Computed values

trigonal TiV₃In₂C₂ (P3m1); r2SCAN meta-GGA; energy above hull: 5 meV/atom; cohesive energy: 5.36 eV/atom; states at Fermi level: 0.52 per eV per atom; unenhanced Sommerfeld coefficient: 9.68 mJ/(mol K²); density: 6.89 g/cm³
monoclinic ScZr₆Fe₂ (C2/m); r2SCAN meta-GGA; energy above hull: 101 meV/atom; cohesive energy: 5.26 eV/atom; states at Fermi level: 0.82 per eV per atom; unenhanced Sommerfeld coefficient: 17.46 mJ/(mol K²); density: 6.37 g/cm³
Rh2SbTe3 (Pm); r2SCAN meta-GGA; energy above hull: 22 meV/atom; cohesive energy: 3.86 eV/atom; states at Fermi level: 0.46 per eV per atom; unenhanced Sommerfeld coefficient: 6.42 mJ/(mol K²); density: 8.31 g/cm³; formation energy with spin-orbit coupling: -0.482 eV/atom
orthorhombic Zr₃PdPt₂InAl₂ (Amm2); r2SCAN meta-GGA; energy above hull: 10 meV/atom; cohesive energy: 5.66 eV/atom; states at Fermi level: 0.26 per eV per atom; unenhanced Sommerfeld coefficient: 5.40 mJ/(mol K²); density: 9.46 g/cm³; formation energy with spin-orbit coupling: -0.977 eV/atom